With r2SCAN+rVV10, we obtain for NiO2 (P63mc) a cell volume per atom of 9.6 Å³/atom.
Calculations on Sc2SnS (R-3m) with RPA@r2SCAN (remark: doubtful: it includes the strain energy of another functional's geometry) yield a heat of formation of -1.33 eV/atom.